Simulation summary

## Sc4SnSbN2 (P-6m2)
r2SCAN meta-GGA results
average Bader volume of Sc: 10.8 Å^3
average Bader volume of Sn: 31.2 Å^3
average Bader volume of Sb: 30.1 Å^3
average Bader volume of N: 15.4 Å^3

## C12H8FeN2 (P21/m)
r²SCAN+rVV10 results
average Bader volume of N: 22.1 Å^3
average Bader volume of H: 6.2 Å^3
average Bader volume of Fe: 10.1 Å^3
average Bader volume of C: 10.2 Å^3

## Na3RhH6 (Pnma)
r2SCAN meta-GGA results
average Bader volume of Na: 9.7 Å^3
average Bader volume of Rh: 18.7 Å^3
average Bader volume of H: 11.1 Å^3

## Ag-In compound AgIn (Pmmn)
r2SCAN meta-GGA results
average Bader volume of Ag: 20.2 Å^3
average Bader volume of In: 20.9 Å^3

## NiGa(BO3)2 (P-1)
r²SCAN+U results
average Bader volume of Ni: 7.6 Å^3
average Bader volume of Ga: 6.9 Å^3
average Bader volume of B: 1.4 Å^3
average Bader volume of O: 11.3 Å^3

## Sc-Mo-Al compound ScMo2Al (P4mm)
r2SCAN meta-GGA results
average Bader volume of Sc: 11.4 Å^3
average Bader volume of Mo: 19.8 Å^3
average Bader volume of Al: 16.9 Å^3

## Y6Ge2As3Se (C2/m)
r2SCAN meta-GGA results
average Bader volume of Y: 15.9 Å^3
average Bader volume of Ge: 34.8 Å^3
average Bader volume of As: 33.6 Å^3
average Bader volume of Se: 32.4 Å^3

## Ca16Si17N34 (F-43m)
r2SCAN meta-GGA results
average Bader volume of Ca: 12.4 Å^3
average Bader volume of Si: 3.2 Å^3
average Bader volume of N: 17.3 Å^3

## ScFeBC (P4/nmm)
r2SCAN meta-GGA results
average Bader volume of Sc: 9.4 Å^3
average Bader volume of Fe: 11.6 Å^3
average Bader volume of B: 7.5 Å^3
average Bader volume of C: 15.2 Å^3

## La-Cu-Zn compound La8Cu2Zn (C2/m)
r2SCAN meta-GGA results
average Bader volume of La: 30.2 Å^3
average Bader volume of Cu: 28.9 Å^3
average Bader volume of Zn: 32.4 Å^3

## SrSc2Zn9 (R-3m)
r2SCAN meta-GGA results
average Bader volume of Sr: 17.9 Å^3
average Bader volume of Sc: 12.8 Å^3
average Bader volume of Zn: 18.2 Å^3

## Ba4Hg3Tl (I4/mmm)
r2SCAN meta-GGA results
average Bader volume of Ba: 30.8 Å^3
average Bader volume of Hg: 41.9 Å^3
average Bader volume of Tl: 45.3 Å^3

## TmNiAl (P-62m)
r2SCAN meta-GGA results
average Bader volume of Tm: 15.4 Å^3
average Bader volume of Ni: 22.8 Å^3
average Bader volume of Al: 13.6 Å^3

## PdCrPaO6 (P-31c)
r2SCAN meta-GGA results
average Bader volume of Pd: 11.2 Å^3
average Bader volume of Cr: 7.8 Å^3
average Bader volume of Pa: 15.2 Å^3
average Bader volume of O: 11.6 Å^3

## barium tantalum oxide (Ba3Ta2O7) (I4/mmm)
r2SCAN meta-GGA results
average Bader volume of Ba: 22.7 Å^3
average Bader volume of Ta: 10.0 Å^3
average Bader volume of O: 13.2 Å^3

## Au-Ga-Sn compound Au4Ga2Sn5 (C2/m)
r2SCAN meta-GGA results
average Bader volume of Au: 25.1 Å^3
average Bader volume of Ga: 16.4 Å^3
average Bader volume of Sn: 23.0 Å^3

## Sr-Ag-Sn compound Sr2AgSn (P4/mmm)
r2SCAN meta-GGA results
average Bader volume of Sr: 21.2 Å^3
average Bader volume of Ag: 37.5 Å^3
average Bader volume of Sn: 44.8 Å^3

## Ti-In compound Ti2In (Cmcm)
r2SCAN meta-GGA results
average Bader volume of Ti: 15.1 Å^3
average Bader volume of In: 25.8 Å^3

## ordered Rb0.5K2.5Bi (P3m1)
r²SCAN+rVV10 results
average Bader volume of Rb: 36.2 Å^3
average Bader volume of K: 28.7 Å^3
average Bader volume of Bi: 88.1 Å^3

## Li6NICl2 (C2/m)
r2SCAN meta-GGA results
average Bader volume of Li: 3.9 Å^3
average Bader volume of N: 33.9 Å^3
average Bader volume of I: 53.9 Å^3
average Bader volume of Cl: 37.1 Å^3

## LaYO2(O2) (Cm)
r2SCAN meta-GGA results
average Bader volume of La: 17.9 Å^3
average Bader volume of Y: 12.8 Å^3
average Bader volume of O: 13.5 Å^3

## La2Ru5B4 (Fmmm)
r2SCAN meta-GGA results
average Bader volume of La: 19.7 Å^3
average Bader volume of Ru: 16.4 Å^3
average Bader volume of B: 9.2 Å^3

## Ti5Ta5P6 (Amm2)
r2SCAN meta-GGA results
average Bader volume of Ti: 9.6 Å^3
average Bader volume of Ta: 15.4 Å^3
average Bader volume of P: 17.9 Å^3

## C7H7NO3 (P-1)
r²SCAN+rVV10 results
average Bader volume of C: 9.1 Å^3
average Bader volume of H: 5.6 Å^3
average Bader volume of O: 16.1 Å^3
average Bader volume of N: 13.7 Å^3